Computed values

- HfB2 (#164), Hf-site Mg, 1 out of 18: r2SCAN+SOC (remark: doubtful: it includes the strain energy of another functional's geometry) substitutional energy 2.77 eV
- C-type Y2O3, complex formed by the Y vacancy and a H interstitial defect: HSE06 hybrid DFT metastable (0/-) CTL above the VBM 1.37 eV, metastable (0/-) CTL below the CBM 4.29 eV, metastable (-/2-) CTL above the VBM 1.49 eV, metastable (-/2-) CTL below the CBM 4.17 eV, metastable (3-/4-) CTL above the VBM 4.09 eV, metastable (3-/4-) CTL below the CBM 1.57 eV